Compound; Symmetry; Method; Result
H2MnO2; C2/m; vdW-DF-C09; unit cell volume (Z = 2) 82.43 Å³
ScAlAs2; P4/mmm; MACE-MPA-0 (machine-learned potential); volume of the unit cell (4 atoms) 79.48 Å³
Pd2AgAu3; P4/mmm; r2SCAN; "volume of the unit cell (6 atoms) 99.24 Å³; volume per atom 16.54 Å³"
K3OI; P4/mmm; WC; cell volume V (5 atoms) 146.8 Å³
Cu; Fm-3m; vdW-DF-C09; "volume of the unit cell 45.18 Å³; number of atoms in the cell 4"
LaIr3; R-3m; r2SCAN; unit cell volume (hexagonal axes, Z = 9) 669.6 Å³
R-niobium(V) oxide; -; MACE-MPA-0 (machine-learned potential); "volume of the conventional unit cell (14 atoms) 206.1 Å³; volume per atom 14.72 Å³"
Sr2Rh3Zn; R-3m; PBEsol; "cell volume V (hexagonal axes, Z = 3) 334.1 Å³; volume per atom 18.56 Å³"
TiSi3C4; Amm2; PET-OMat-S (machine-learned potential); unit-cell volume (16 atoms) 179.9 Å³
V2MoO6; P2_1/c; r2SCAN+U; "unit cell volume 187.6 Å³; number of atoms in the cell 18"
A15 V3Ga; Pm-3n; PET-OMat-S (machine-learned potential); "unit cell volume 109.7 Å³; number of formula units Z 2"
cubic cesium lead fluoride; Pm-3m; PET-MAD-S 1.6 (machine-learned potential); "volume of the conventional unit cell 112.7 Å³; number of atoms in the cell 5"